Calculated properties

magnesium antimonate (100)/thorium oxysulfide (001) heterojunction by r²SCAN+rVV10 with HSE06 band edges => VBM of the film relative to the substrate -1.93 eV, CBM of the film relative to the substrate -0.50 eV
magnesium aluminate (100)/Ba3In2O6(001) heterojunction by r²SCAN+rVV10 with HSE06 band edges => VBM of the film relative to the substrate -2.12 eV, CBM of the film relative to the substrate 3.04 eV